First-principles data

formula, symmetry, functional, N(EF) [per eV per atom]
TaMo3, Cmmm, r2SCAN, 0.47
In3Ga8Sn, R3m, r2SCAN, 0.45
Ni5As4, C2/m, r2SCAN, 0.57
WBi14O24, I4/m, r2SCAN, 0.21
ZnRu4P2, Pnma, r2SCAN, 0.17
Zn12Ag5Sr2, R-3m, r2SCAN, 0.38
SnAu5, P-1, r2SCAN, 0.32
Cu2MgLa, R-3m, r2SCAN, 0.70
Y4As2PSe, P2/m, r2SCAN, 0.20
Al3Pd4La2, Cmce, r2SCAN, 0.63
Sr4SnBiO, Cmcm, r2SCAN+rVV10, 0.52
Zn5Ag3Sr2, P-4m2, r2SCAN, 0.43
Pd2TaTi, P4/mmm, r2SCAN, 0.74
Ga9Pd2Mg3, Immm, r2SCAN, 0.22
Hf2Te3Se, P-3m1, r2SCAN+rVV10, 0.072
Rh6Nb3Zr, P21/m, r2SCAN, 0.68
Mn12Ho2P7, P-6, r2SCAN, 0.54
CuGe2Se4, P-42m, r2SCAN+rVV10, 0.34
Co2Ta2Mg, P4/mbm, r2SCAN, 0.36
AgAu7Ga2, I4/mmm, r2SCAN, 0.31
In8Cu, I4/mmm, r2SCAN, 0.40
InZnSc, P63mc, r2SCAN, 0.18
Ca3Mg9Ag2, Immm, r2SCAN, 0.53
ZnTiSc2, P4/mmm, r2SCAN, 0.58
Au3Ag4, Immm, r2SCAN, 0.24
Al4Mo2Y, I4/mmm, r2SCAN, 0.45
GaZn4Ag3, P4/mmm, r2SCAN, 0.31
RuTiSrO6, P2, r2SCAN, 0.21
Sn2CuY2, C2/m, r2SCAN, 0.42
Al2GaAg2, P-3m1, r2SCAN, 0.33
IrCoYSi2, I-4m2, r2SCAN, 0.37
Mo12Ge3Si, Pmmm, r2SCAN, 0.47